Computed values

Tl2HgSnTe4 in I-42m
functional: a photovoltaic cell's simulation (drift-diffusion, with HSE06's gap and AMSET on r2SCAN's bands)
cell efficiency in sunlight: 2.04 %
fill factor in sunlight: 43 %
short-circuit current per watt in sunlight: 366 mA/W
open-circuit voltage in sunlight: 0.13 V

Mo2TeSe3 in P2_1/m, light: sun, lifetime: 1, gap: HSE06, bands: semilocal
functional: a photovoltaic cell's simulation (drift-diffusion, with HSE06's gap and AMSET on r2SCAN's bands)
cell efficiency in sunlight: 8.2 %
open-circuit voltage in sunlight: 0.53 V
short-circuit current per watt in sunlight: 218 mA/W
fill factor in sunlight: 72 %